First-principles data

Ca2Au6Sb (P-3m1); PBEsol; cell volume (9 atoms) 190.7 Å³
K2TiBr6 (Fm-3m); PBE; volume of the conventional unit cell (Z = 4) 1199 Å³
TaTcSi (Pnma); r2SCAN; unit cell volume 180.1 Å³; number of atoms in the cell 12
RuCoGaAl (P4mm); SevenNet-0 (machine-learned potential); unit cell volume (4 atoms) 51.35 Å³; volume per atom 12.84 Å³
SrCaSn4 (P2/m); r2SCAN; unit cell volume 190.8 Å³; number of formula units Z 1; volume per atom 31.79 Å³
Zr3Sc3Sn2 (Fmmm); BLYP; cell volume (32 atoms) 747.9 Å³
Sn3GeO8 (Pmmm); r2SCAN; conventional cell volume 137.7 Å³; number of formula units Z 1
Ca2CdZnSe4 (Pmm2); r2SCAN; cell volume (8 atoms) 242.3 Å³